DFT results

## ordered InSb0.5P0.5(101) in I-42d
r2SCAN+rVV10 results
surface energy: 0.80 J/m2

## ZnInGaS4 (zinc indium gallium sulfide) in I-4, (121) facet
r2SCAN+rVV10 results
remark: may be polar
surface energy: 0.75 J/m2

## gamma-AgI(110)
r2SCAN+rVV10 results
surface energy: 0.18 J/m2

## Ba-Ag-In compound BaAg2In5 in Immm, (121) facet
DFT-r2SCAN results
surface energy: 0.61 J/m2

## Hf-Pd compound HfPd5 in C2/m, (001) facet
r2SCAN+rVV10 results
surface energy: 1.97 J/m2

## Ca-Sn compound CaSn5 in P-3m1, (0001) facet
DFT-r2SCAN results
surface energy: 0.41 J/m2

## Ta2MnB2 (tantalum manganese boride) in P4/mbm, (110) facet
DFT-r2SCAN results
surface energy: 3.41 J/m2

## NaAlCr4O8 (sodium aluminum chromium oxide) in F-43m, (210) facet
r2SCAN+U results
remark: may be polar
surface energy: 1.46 J/m2

## K3Cu3P2 (potassium copper phosphide) in R-3m, (0001) facet
r2SCAN+rVV10 results
surface energy: 0.40 J/m2

## Ca3Ni4Si4 in I-43m, (110) surface, no spin
DFT-r2SCAN results
surface energy: 1.30 J/m2

## Mg-Rh-Pd compound Mg5Rh4Pd in P4/mmm, (110) facet, film thickness 6.6 Å
MS1 results
remark: doubtful: it includes the strain energy of another functional's geometry
surface energy: 1.70 J/m2

## Y3Ge4 (yttrium germanide) in Cmcm, (021) facet
DFT-r2SCAN results
surface energy: 1.02 J/m2

## La7Bi2Br6 (lanthanum bismuth bromide) in Fm-3m, (100) facet
DFT-r2SCAN results
surface energy: 0.35 J/m2

## HgAg2SiTe4(001) in I-42m, outermost layer half a layer of Ag, subsurface 2 Te
r2SCAN+rVV10 results
surface energy: 0.34 J/m2

## Li4CuNCl2 in Immm, (100) surface, 3.6 Å film
DFT-r2SCAN results
surface energy: 0.73 J/m2

## Nb3Mo3AlSn in R3, (11-23) surface
r2SCAN+rVV10 results
surface energy: 2.78 J/m2